First-principles data

[SevenNet-l3i5 (machine-learned potential)] Hf2TiNbN4 [I-4m2]: unit cell volume = 177.3 Å³, number of atoms in the cell = 16, volume per atom = 11.08 Å³
[PET-OMat-S (machine-learned potential)] La2Fe2O3S2 [I4/mmm]: unit cell volume = 304.4 Å³, number of atoms in the cell = 18